First-principles data

formula	space group	functional	energy difference ΔE with respect to the Pm-3m phase [meV/atom]
AlPd3	Fm-3m, #225	MEAM (force field)	37.99